First-principles data

We ran DFT (r2SCAN) on Al₄P₃As (Amm2, No. 38) and found that its unit-cell volume is 337.8 Å³ and its number of formula units Z is 2.
When Rb₂LaBiTe₃S (Pm, No. 6) is calculated with DFT (LDA), the unit-cell volume is 282.6 Å³ and the number of formula units Z is 1.
We ran r²SCAN+rVV10 on chalcopyrite-type ZnSnSb₂ and found that its cell volume (16 atoms) is 497.8 Å³.
We ran DFT (r2SCAN) on the La-Y-In compound LaYIn₆ (P4/mmm, No. 123) and found that its conventional cell volume (8 atoms) is 206.4 Å³ and its volume per atom is 25.80 Å³.